Calculated properties

BaCu2TiS4 in I222, at 1.5 GPa / HSE06 / maximum first-shell bond length around sulfur 2.259 angstrom / ΔV/V -4.311 %
monoclinic Y6Ge3Se2S in C2/m, (001) biaxial strain, ε = -0.75% / r2SCAN / maximum first-shell bond length around sulfur 2.922 angstrom / relative change in the (001) interplanar spacing 0.531 %